Simulation summary

ThNa2As2 [P-3m1] was studied in r2SCAN+rVV10 shifted to the HSE06 gap, where its calculated onset above band gap equals 0.29 eV, its onset of direct absorption at 10 per μm equals 2.21 eV, its direct absorption at 589 nm equals 1.7 per μm and its efficiency of an ideal solar cell 0.5 μm thick by direct absorption equals 17.2 %.
Within r2SCAN+rVV10 shifted to the HSE06 gap, Bi3AsTe6 [R3m] is found to have a calculated onset above band gap of 0.16 eV, an onset of direct absorption at 10 per μm of 1.21 eV, a direct absorption at 589 nm of 110 per μm and an efficiency of an ideal solar cell 0.5 μm thick by direct absorption of 18.9 %.
Within r2SCAN+rVV10 shifted to the HSE06 gap, Tl3Pb2NbS6 [C2/m] is found to have a calculated onset above band gap of 0.19 eV, an onset of direct absorption at 10 per μm of 1.67 eV, a direct absorption at 589 nm of 43 per μm and an efficiency of an ideal solar cell 0.5 μm thick by direct absorption of 28.5 %.
Within r2SCAN+rVV10 shifted to the HSE06 gap, Ba4PdBi2Sb2 [C2/m] is found to have a calculated onset above band gap of 0.58 eV, an onset of direct absorption at 10 per μm of 1.33 eV, a direct absorption at 589 nm of 28 per μm and an efficiency of an ideal solar cell 0.5 μm thick by direct absorption of 8.9 %.
Within r2SCAN shifted to the HSE06 gap, IrSbS [Pbca] is found to have a calculated onset above band gap of 0.31 eV, an onset of direct absorption at 10 per μm of 2.53 eV, a direct absorption at 589 nm of 0.00 per μm and an efficiency of an ideal solar cell 0.5 μm thick by direct absorption of 12.6 %.
Within r2SCAN+rVV10 shifted to the HSE06 gap, Ag2CeCs2S4 [C2/m] is found to have a calculated onset above band gap of 0.29 eV, an onset of direct absorption at 10 per μm of 2.29 eV, a direct absorption at 589 nm of 5.2 per μm and an efficiency of an ideal solar cell 0.5 μm thick by direct absorption of 19.8 %.
Within r2SCAN+rVV10 shifted to the HSE06 gap, UGaI6 [C2/m] is found to have a calculated onset above band gap of 0.08 eV, an onset of direct absorption at 10 per μm of 0.45 eV, a direct absorption at 589 nm of 11 per μm and an efficiency of an ideal solar cell 0.5 μm thick by direct absorption of 0.1 %.
Mn2V2O7 [P21/c] was studied in r2SCAN+U shifted to the HSE06 gap, where its calculated onset above band gap equals 0.05 eV, its onset of direct absorption at 10 per μm equals 2.85 eV, its direct absorption at 589 nm equals 0.00 per μm and its efficiency of an ideal solar cell 0.5 μm thick by direct absorption equals 8.4 %.
Li2B2Se5 [C2/c] was studied in r2SCAN shifted to the HSE06 gap, where its calculated onset above band gap equals 0.30 eV, its onset of direct absorption at 10 per μm equals 3.16 eV, its direct absorption at 589 nm equals 0.00 per μm and its efficiency of an ideal solar cell 0.5 μm thick by direct absorption equals 6.2 %.
KAmGeS4 [P21] was studied in r2SCAN+rVV10 shifted to the HSE06 gap, where its calculated onset above band gap equals 0.07 eV, its onset of direct absorption at 10 per μm equals 2.38 eV, its direct absorption at 589 nm equals 1.7 per μm and its efficiency of an ideal solar cell 0.5 μm thick by direct absorption equals 19.5 %.
PaCuNaSe3 [Cmcm] was studied in r2SCAN shifted to the HSE06 gap, where its calculated onset above band gap equals 0.22 eV, its onset of direct absorption at 10 per μm equals 3.63 eV, its direct absorption at 589 nm equals 0.00 per μm and its efficiency of an ideal solar cell 0.5 μm thick by direct absorption equals 14.8 %.
Within r2SCAN+rVV10 shifted to the HSE06 gap, HfSeS [C2/m] is found to have a calculated onset above band gap of 0.38 eV, an onset of direct absorption at 10 per μm of 2.46 eV, a direct absorption at 589 nm of 1.5 per μm and an efficiency of an ideal solar cell 0.5 μm thick by direct absorption of 20.8 %.